| Formula | Space group | Case | Functional | Remark | Result |
|---|---|---|---|---|---|
| trigonal MoY<sub>2</sub>Ba<sub>3</sub>O<sub>9</sub> | P-3m1 | neutral Ba vacancy (site 1 of 2), 30-atom supercell | r2SCAN meta-GGA | - | net spin moment of the cell 2 μB; largest spin moment on one atom 0.380 μB |
| Co<sub>2</sub>B (101)/KO (110) junction | - | - | r2SCAN+rVV10 | this method failed a lab check: work of separation | work of separation 1.22 J/m² |
| Nb2WB2 | P4/mbm | - | r2SCAN meta-GGA | - | density 10.60 g/cm³; energy above competing phases -6 meV/atom; cohesive energy 7.33 eV/atom; states at Fermi level 0.25 per eV per atom |
| tetragonal InAg<sub>4</sub>Y<sub>5</sub> | P4/mmm | - | r2SCAN meta-GGA | - | electrons per atom (filled shells, In 5p) 2.4; band centre from the Fermi level (filled shells, In 5p) -2.07 eV |
| tetragonal ordered HgTe<sub>0.5</sub>Se<sub>0.5</sub> | P-4m2 | - | r2SCAN+rVV10 | - | interband ε2 (0.5 eV) 4.8; interband ε2 (0.75 eV) 4.6; interband ε2 (1 eV) 4.6; interband ε2 (1.25 eV) 4.8; interband ε2 (1.5 eV) 5.6; interband ε2 (2 eV) 9.4 |
| orthorhombic AlRbCl<sub>4</sub> | Pnma | - | r2SCAN+rVV10 | - | energy above hull 0.0 meV/atom; cohesive energy 3.74 eV/atom; density 2.41 g/cm³ |
| monoclinic SnSr<sub>5</sub>S<sub>6</sub> | C2/m | - | r2SCAN+rVV10 and r2SCAN | - | strongest infrared line 151 cm-1; strongest infrared line's intensity 699 km/mol; total infrared intensity 5074 km/mol; highest polar longitudinal frequency 288 cm-1 |
| AgBiCr4O14 | I4 | (100) surface, ending in O over O, half a plane of O and Cr | r2SCAN meta-GGA | - | calculated gap at face 1.58 eV |
| cubic PdRuAs | F-43m | - | PET-OMat-S (machine-learned potential) | - | lowest optical phonon at the zone centre (negative if imaginary) 200.1 cm⁻¹ |
| cubic Y<sub>2</sub>CaTe<sub>4</sub> | Fd-3m | - | r2SCAN+rVV10 | - | shear modulus 7 GPa; Young's modulus 19 GPa |
| orthorhombic BaDy2CoO5 | Immm | - | r2SCAN+U | - | electrons per atom (filled shells, O 2p) 5.1; band centre from the valence band top (filled shells, O 2p) -2.83 eV |
| HfMo<sub>2</sub> (111)/Au (111) junction | - | - | r2SCAN+rVV10 | - | work of separation 4.14 J/m²; shortest distance across 2.66 Å; contact potential -0.380 eV |